Calculated properties

formula  symmetry  case  method  remark  result
HfI4  C2/c  interstitial Cu, in the growth that favours it most  r²SCAN+rVV10 with HSE06 band edges  -  formation energy at the VBM for charge state +2 -0.70 eV; formation energy at the VBM for charge state +1 -0.90 eV; formation energy at the VBM for charge state 0 1.27 eV; formation energy at the VBM for charge state -1 3.85 eV
monoclinic O8P2W  C2/m  H at an interstitial site (H_{i}), at the allowed chemical potentials that minimize its formation energy  r²SCAN+rVV10 with HSE06 band edges  further charges may be stable  formation energy at the VBM for charge state +1 -2.14 eV; formation energy at the VBM for charge state 0 0.46 eV
monoclinic BiGaIn2S6  P2_1/m  In antisite on the Ga site (InGa), at the allowed chemical potentials that minimize its formation energy  r²SCAN+rVV10 with HSE06 band edges  further charges may be stable  formation energy at the VBM for charge state 0 0.04 eV
cubic AgSbF6 (silver hexafluoroantimonate)  Ia-3  F-site vacancy (VF), at the allowed chemical potentials that minimize its formation energy  r²SCAN with HSE06 band edges  -  formation energy at the VBM for charge state +1 -0.22 eV; formation energy at the VBM for charge state 0 1.40 eV; formation energy at the VBM for charge state -1 3.53 eV
10H-zinc sulfide  -  Al-for-Zn substitution (AlZn), lattice site 2a (0 0 0.2), growth environment most favourable for its incorporation  r²SCAN with HSE06 band edges  -  formation energy at the VBM for charge state +1 -2.04 eV; formation energy at the VBM for charge state 0 1.30 eV; formation energy at the VBM for charge state -1 5.17 eV
orthorhombic Bi2O6Se  Ccce  Dy-for-Bi substitution (DyBi), host decomposition products as atomic reservoirs  r²SCAN with HSE06 band edges  further charges may be stable  formation energy at the VBM for charge state 0 0.20 eV
trigonal Mg3Nb6O11  P-3m1  C-for-O substitution (CO), Wyckoff position 3f (0.5, 0, 0.5), growth conditions most favorable for the defect  r²SCAN with HSE06 band edges  further charges may be stable  formation energy at the VBM for charge state 0 2.08 eV; formation energy at the VBM for charge state -1 2.85 eV; formation energy at the VBM for charge state -2 3.91 eV
cubic ordered Mg0.125Zn0.875Se  F-43m  Zn-site vacancy (VZn), 4b lattice site, (x, y, z) = (0.5, 0.5, 0.5), growth limit where this defect forms most easily  r²SCAN with HSE06 band edges  -  formation energy at the VBM for charge state +2 1.43 eV; formation energy at the VBM for charge state +1 2.77 eV; formation energy at the VBM for charge state 0 2.39 eV; formation energy at the VBM for charge state -1 2.59 eV; formation energy at the VBM for charge state -2 3.69 eV
rocksalt lead selenide  Fm-3m  interstitial Se (Se_{i}), at the allowed chemical potentials that minimize its formation energy  r²SCAN+rVV10 with HSE06 band edges  -  formation energy at the VBM for charge state +2 1.73 eV; formation energy at the VBM for charge state +1 1.74 eV; formation energy at the VBM for charge state 0 1.72 eV; formation energy at the VBM for charge state -2 3.52 eV
beta-mercury sulfide  -  P-for-S substitution (PS), at the allowed chemical potentials that minimize its formation energy  r²SCAN+rVV10 with HSE06 band edges  further charges may be stable  formation energy at the VBM for charge state +2 0.89 eV; formation energy at the VBM for charge state +1 1.07 eV; formation energy at the VBM for charge state -1 1.67 eV
chalcopyrite AgGaSe2  I-42d  interstitial H, in the growth that favours it most  r²SCAN with HSE06 band edges  -  formation energy at the VBM for charge state +1 0.76 eV; formation energy at the VBM for charge state -1 3.22 eV
monoclinic Bi3InMo2O12  C2/c  N-for-O substitution (NO), at (0.09, 0.48, 0.09), Wyckoff 8f, defect E_form minimized over allowed chemical potentials  r²SCAN with HSE06 band edges  -  formation energy at the VBM for charge state +2 0.64 eV; formation energy at the VBM for charge state 0 3.56 eV; formation energy at the VBM for charge state -1 4.68 eV
cubic As4GeNa8  Fd-3m  C-for-As substitution (CAs), at the allowed chemical potentials that minimize its formation energy  r²SCAN with HSE06 band edges  further charges may be stable  formation energy at the VBM for charge state +3 3.46 eV; formation energy at the VBM for charge state +2 3.10 eV; formation energy at the VBM for charge state +1 3.57 eV; formation energy at the VBM for charge state 0 3.90 eV; formation energy at the VBM for charge state -1 5.03 eV
monoclinic KP3Si2  C2/c  Ba-for-K substitution (BaK), at (0.17, 0.44, 0.43), Wyckoff 8f, defect E_form minimized over allowed chemical potentials  r²SCAN with HSE06 band edges  further charges may be stable  formation energy at the VBM for charge state +1 -1.27 eV; formation energy at the VBM for charge state 0 0.37 eV
hexagonal MoTe2 (molybdenum ditelluride)  P-6m2  Nd-for-Mo substitution (NdMo), lattice site 1a (0 0 0), growth environment most favourable for its incorporation  r²SCAN+rVV10 with HSE06 band edges  further charges may be stable  formation energy at the VBM for charge state +1 3.40 eV; formation energy at the VBM for charge state 0 3.56 eV; formation energy at the VBM for charge state -1 4.01 eV
monoclinic CaO21P6Ta2  C2/m  interstitial O (O_{i}), at the allowed chemical potentials that minimize its formation energy  r²SCAN with HSE06 band edges  -  formation energy at the VBM for charge state +2 0.47 eV; formation energy at the VBM for charge state +1 0.24 eV; formation energy at the VBM for charge state 0 2.02 eV; formation energy at the VBM for charge state -2 7.75 eV
SrCu2GeS4  P3221  Mg on Cu's site, in the growth that favours it most  r²SCAN with HSE06 band edges  further charges may be stable  formation energy at the VBM for charge state +1 -0.10 eV; formation energy at the VBM for charge state -1 3.64 eV
Sr2(NO3)(OH)3  P-62m  interstitial O, in equilibrium with the phases into which the crystal would decompose  r²SCAN with HSE06 band edges  -  formation energy at the VBM for charge state +2 1.33 eV; formation energy at the VBM for charge state +1 0.77 eV; formation energy at the VBM for charge state 0 1.83 eV; formation energy at the VBM for charge state -1 5.62 eV; formation energy at the VBM for charge state -2 8.75 eV
monoclinic GeRb2S3  C2/m  P-for-S substitution (PS), 4g position, fractional coordinates 0, 0.26, 0, growth environment where the defect forms most readily  r²SCAN+rVV10 with HSE06 band edges  -  formation energy at the VBM for charge state +1 -0.01 eV; formation energy at the VBM for charge state 0 1.23 eV; formation energy at the VBM for charge state -1 2.97 eV
orthorhombic PbB4O7 (lead tetraborate)  Pmn2_1  Pb-site vacancy (VPb), at the allowed chemical potentials that minimize its formation energy  r²SCAN with HSE06 band edges  -  formation energy at the VBM for charge state +2 3.14 eV; formation energy at the VBM for charge state -1 3.85 eV; formation energy at the VBM for charge state -2 5.09 eV
BaZnAsF  P4/nmm  Ba on Zn's site, in the growth that favours it most  r²SCAN with HSE06 band edges  -  formation energy at the VBM for charge state +2 3.98 eV; formation energy at the VBM for charge state 0 3.35 eV
tetragonal CaGa2Se4 (calcium selenogallate)  I422  Se antisite on the Ga site (SeGa), at the allowed chemical potentials that minimize its formation energy  r²SCAN+rVV10 with HSE06 band edges  further charges may be stable  formation energy at the VBM for charge state +3 0.73 eV; formation energy at the VBM for charge state +2 0.75 eV; formation energy at the VBM for charge state +1 0.79 eV; formation energy at the VBM for charge state 0 1.74 eV; formation energy at the VBM for charge state -1 3.18 eV; formation energy at the VBM for charge state -2 5.10 eV
trigonal Ca2P2Sr  P-3m1  Li-for-Ca substitution (LiCa), at the allowed chemical potentials that minimize its formation energy  r²SCAN+rVV10 with HSE06 band edges  -  formation energy at the VBM for charge state +3 1.29 eV; formation energy at the VBM for charge state +2 1.79 eV; formation energy at the VBM for charge state +1 2.16 eV; formation energy at the VBM for charge state 0 1.47 eV; formation energy at the VBM for charge state -1 1.92 eV
orthorhombic FSSr  Cmce  H at an interstitial site (H_{i}), at the allowed chemical potentials that minimize its formation energy  r²SCAN with HSE06 band edges  -  formation energy at the VBM for charge state +1 1.47 eV; formation energy at the VBM for charge state 0 1.77 eV; formation energy at the VBM for charge state -1 2.46 eV
orthorhombic CoS3Sb  Pnma  Sb-site vacancy (VSb), at the allowed chemical potentials that minimize its formation energy  r²SCAN with HSE06 band edges  further charges may be stable  formation energy at the VBM for charge state +1 1.26 eV; formation energy at the VBM for charge state -1 1.41 eV; formation energy at the VBM for charge state -2 2.09 eV; formation energy at the VBM for charge state -3 2.71 eV
zinc-blende ZnSe  F-43m  Li on Zn's site, in the growth that favours it most  r²SCAN with HSE06 band edges  -  formation energy at the VBM for charge state +1 1.47 eV; formation energy at the VBM for charge state 0 1.07 eV; formation energy at the VBM for charge state -1 1.18 eV
double perovskite calcium magnesium tungstate  -  Mg-site vacancy (VMg), at the allowed chemical potentials that minimize its formation energy  r²SCAN with HSE06 band edges  further charges may be stable  formation energy at the VBM for charge state +1 2.87 eV; formation energy at the VBM for charge state 0 4.70 eV; formation energy at the VBM for charge state -1 5.46 eV; formation energy at the VBM for charge state -2 6.94 eV
alpha-quartz silica  P3_221  Pt-for-Si substitution (PtSi), at the allowed chemical potentials that minimize its formation energy  r²SCAN with HSE06 band edges  -  formation energy at the VBM for charge state -4 29.41 eV
rhombohedral La6MoO12  R-3  Mo antisite on the La site (MoLa), at the allowed chemical potentials that minimize its formation energy  r²SCAN with HSE06 band edges  further charges may be stable  formation energy at the VBM for charge state +3 -6.83 eV; formation energy at the VBM for charge state +2 -3.98 eV
tetragonal CsNaTe  P4/nmm  F-for-Te substitution (FTe), at the allowed chemical potentials that minimize its formation energy  r²SCAN+rVV10 with HSE06 band edges  -  formation energy at the VBM for charge state +1 -1.03 eV; formation energy at the VBM for charge state 0 1.07 eV; formation energy at the VBM for charge state -1 4.15 eV
YSc2In3Se6  C2/m  In vacancy, site 4h at 0 0.16 0.5, in the growth that favours it most  r²SCAN+rVV10 with HSE06 band edges  Its formation energy is below zero at every Fermi level, so either the crystal takes up this defect in bulk, or a competing phase that would limit it isn't listed  formation energy at the VBM for charge state 0 -0.20 eV; formation energy at the VBM for charge state -1 -0.20 eV
orthorhombic Ag2HgS4Si  Pmn2_1  P-for-Si substitution (PSi), at the allowed chemical potentials that minimize its formation energy  r²SCAN with HSE06 band edges  -  formation energy at the VBM for charge state +1 -0.57 eV; formation energy at the VBM for charge state 0 1.07 eV; formation energy at the VBM for charge state -1 2.79 eV